Computed values

MnGeO4 (Cmmm) (temperature: 300, grain: 20) was studied in Boltzmann equation in r2SCAN, where its mean fractional phonon linewidth at room temperature from r²SCAN Boltzmann transport calculations equals 0.80 % and its wave-like tunneling fraction of the lattice thermal conductivity at room temperature from the Boltzmann transport equation with r2SCAN equals 0.61 %. Within Boltzmann equation in r2SCAN, In8SbAs7 (F-43m) is found to have a mean fractional phonon linewidth at room temperature from r²SCAN Boltzmann transport calculations of 1.06 %.